Calculated properties

When BeZn4SeTe4 (Imm2) (under biaxial strain of +0.75% in the (001) plane) is calculated with r2SCAN meta-GGA, the longest distance from Te to its first shell of neighbours is 2.655 Å and the strain normal to the (001) plane is -0.797 %.